Q: What does r2SCAN+rVV10 give for Ni6CuAl [P4/mmm]?
A: The cell volume V (Z = 1) is 85.92 Å³.

Task: estimate the r2SCAN meta-GGA result for Sc2Pt2In [C2/c].
Answer: cell volume V (20 atoms) 386.2 Å³

Q: What does r2SCAN meta-GGA give for orthorhombic LaMgPd [Pnma, no. 62]?
A: The cell volume V (12 atoms) is 286.9 Å³.

Task: estimate the DFT (PBE) result for monoclinic HfZrTi2Ir4Si4 [Pm, no. 6].
Answer: cell volume V (12 atoms) 184.9 Å³

Q: What does DFT (PBEsol) give for BaPbTi2O6 [Fm-3m]?
A: The cell volume V (40 atoms) is 491.2 Å³ and the volume per atom is 12.28 Å³.

Task: estimate the PBE+D4 result for gamma-phosphorus(V) nitride [Imm2, no. 44].
Answer: cell volume V 147.7 Å³ and number of atoms in the cell 16

Task: estimate the MACE-MPA-0 (machine-learned potential) result for orthorhombic NaNO2 (sodium nitrite) [Imm2, no. 44].
Answer: cell volume V (Z = 2) 112.3 Å³

Q: What does DFT (PBEsol) give for YZn2Ge2 [P-3m1]?
A: The cell volume V (5 atoms) is 98.01 Å³.

Q: What does MACE-MPA-0 (machine-learned potential) give for orthorhombic NbWGeSi3 [Amm2, no. 38]?
A: The cell volume V (12 atoms) is 171.7 Å³ and the volume per atom is 14.31 Å³.

Q: What does r2SCAN meta-GGA give for Ba2ScO3F [I4mm]?
A: The cell volume V (14 atoms) is 232.7 Å³.

Q: What does WC give for L12 ScPd3?
A: The cell volume V is 61.47 Å³, the number of atoms in the cell is 4 and the volume per atom is 15.37 Å³.

Task: estimate the r2SCAN+D4 result for AgC3O3N2H3S [P21/c].
Answer: cell volume V 558.5 Å³, number of atoms in the cell 52 and volume per atom 10.74 Å³

Task: estimate the PET-OMAD-S (machine-learned potential) result for monoclinic CaZrBi2 [C2/m, no. 12].
Answer: cell volume V (Z = 2) 231.4 Å³

Task: estimate the HSE06 hybrid DFT result for monoclinic NaNiO2 (sodium nickel dioxide) [P21/c, no. 14].
Answer: cell volume V 78.05 Å³ and number of atoms in the cell 8

Q: What does DFT (PBE) give for orthorhombic CoNi2Al3 [Cmmm, no. 65]?
A: The cell volume V is 143.4 Å³ and the number of atoms in the cell is 12.

Task: estimate the DFT (PBEsol) result for monoclinic LiSc4AgZn2 [C2/m, no. 12].
Answer: cell volume V 300.3 Å³ and number of atoms in the cell 16

Task: estimate the r2SCAN meta-GGA result for scheelite-type caesium pertechnetate [I41/a, no. 88].
Answer: cell volume V (Z = 4) 508.2 Å³ and volume per atom 21.18 Å³

Task: estimate the PET-OMat-S (machine-learned potential) result for TiTaGeSi3 [C222].
Answer: cell volume V (24 atoms) 357.6 Å³ and volume per atom 14.90 Å³

Task: estimate the PBE+D4 result for monoclinic LuGaO3 [Cm, no. 8].
Answer: cell volume V 320.3 Å³ and number of formula units Z 4

Task: estimate the r2SCAN meta-GGA result for rhombohedral Mg3PN [R-3c, no. 167].
Answer: cell volume V (hexagonal axes, Z = 6) 431.7 Å³

Q: What does DFT (PBEsol) give for cubic PtIrSi [F-43m, no. 216]?
A: The cell volume V is 177.9 Å³ and the number of atoms in the cell is 12.

Q: What does r2SCAN meta-GGA give for orthorhombic Ta6Nb4Os2Au3 [Cmmm, no. 65]?
A: The cell volume V (Z = 2) is 518.4 Å³.

Task: estimate the WC result for Cs2PbCl4 [C2/m].
Answer: cell volume V 471.9 Å³ and number of atoms in the cell 14

Task: estimate the r2SCAN meta-GGA result for tetragonal ThHTe [P4/nmm, no. 129].
Answer: cell volume V 127.7 Å³ and number of formula units Z 2

Task: estimate the MACE-MPA-0 (machine-learned potential) result for tetragonal Cu2CdSnTe4 [I-42m, no. 121].
Answer: cell volume V 499.8 Å³ and number of formula units Z 2

Q: What does PET-OMAD-S (machine-learned potential) give for tetragonal B2PN [I-42d, no. 122]?
A: The cell volume V is 136.4 Å³ and the number of atoms in the cell is 16.

Q: What does PBE+U give for monoclinic CuZnV2O7 [C2, no. 5]?
A: The cell volume V (Z = 4) is 619.5 Å³ and the volume per atom is 14.08 Å³.

Q: What does r2SCAN meta-GGA give for hexagonal NbC (columbium carbide) [P-6m2, no. 187]?
A: The cell volume V (2 atoms) is 23.20 Å³ and the volume per atom is 11.60 Å³.

Task: estimate the PET-OMAD-S (machine-learned potential) result for monoclinic Y3In3AlGaN8 [Cm, no. 8].
Answer: cell volume V 393.7 Å³ and number of formula units Z 2

Task: estimate the r2SCAN+U result for triclinic LiMnRe3O12 [P1, no. 1].
Answer: cell volume V (17 atoms) 362.1 Å³

Q: What does r2SCAN meta-GGA give for orthorhombic Sc4C2S [Cmcm, no. 63]?
A: The cell volume V (28 atoms) is 434.3 Å³ and the volume per atom is 15.51 Å³.

Q: What does r2SCAN meta-GGA give for monoclinic Co2Mn2O3S [C2, no. 5]?
A: The cell volume V is 215.5 Å³ and the number of atoms in the cell is 16.